{"formula": "Sc₃Zn₃N", "sg": "Fd3̄m, No. 227", "xc": "isotropic Eliashberg theory in r2SCAN", "superconducting critical temperature Tc (isotropic Migdal–Eliashberg, r2SCAN, with any spin–orbit coupling correction) [K]": 0.0}
{"formula": "Sc₂BC₂", "sg": "I4/mmm, No. 139", "case": "spin-orbit: if heavy", "xc": "isotropic Eliashberg theory in r2SCAN", "superconducting critical temperature Tc (isotropic Migdal–Eliashberg, r2SCAN, with any spin–orbit coupling correction) [K]": 0.0}
{"formula": "TiGeSi", "sg": "Cmcm, No. 63", "xc": "isotropic Eliashberg theory in r2SCAN", "superconducting critical temperature Tc (isotropic Migdal–Eliashberg, r2SCAN, with any spin–orbit coupling correction) [K]": 0.0}
{"formula": "La₆Pd₁₃Zn₄", "sg": "Im3̄m, No. 229", "xc": "isotropic Eliashberg theory in r2SCAN", "superconducting critical temperature Tc (isotropic Migdal–Eliashberg, r2SCAN, with any spin–orbit coupling correction) [K]": 0.0}